formula, symmetry, system, functional, result
Na3Sc3VO8, R-3m, -, r2SCAN+U, effective mass of electrons in the (001) plane 6.9 m0; electron m* (∥ c) 22 m0
PbBeGeO4, Cm, -, r2SCAN, "m*h,b 0.75 m0; effective mass of holes at 9° to the ab-plane normal 4.3 m0; hole mass 9° off the a-axis 11 m0"
SrLa2Y5NiBi6S2, P63mc, (0001) surface, RPBE, E_ads(H) from RPBE -0.95 eV
SrMgCuSi2, I-4m2, -, HISS+SOC, calculated band-gap energy 0.00 eV
Mg3Hf2NbN6, C2/m, -, r2SCAN, ε1 at 633 nm 5.6; imaginary part of the dielectric function at 633 nm 0.57
Ti10GaSb6, P-31m, -, r2SCAN, CIELAB lightness L* 75; CIE a* 0.00; b* coordinate in CIELAB colour space 9; chroma (C*ab) 9
MgRuSb, Pnma, -, r2SCAN, DOS at EF 0.50 per eV per atom
LuCu3O6, C2/m, -, r2SCAN+U+rVV10, volume per atom 11.0 Å³/atom
Ag3ZrTe4, P-43m, -, r2SCAN, shear modulus G 4 GPa; E 10 GPa
CeEr3S6, P21/m, at 600 K, r2SCAN, ω at 50% κph accumulation 42 cm-1; ω at 90% κph accumulation 102 cm-1
AlSb(001)–Au2Ga interface, -, -, r2SCAN, interface energy E_int 0.35 J/m²
C7H12N2O2, P-1, -, r2SCAN+rVV10, pressure derivative of the band gap -41.9 meV/GPa; calculated V(dE_g/dV) 0.65 eV; calculated slope of the minimum direct gap vs. ln(V/V0) 0.88 eV; K 15.6 GPa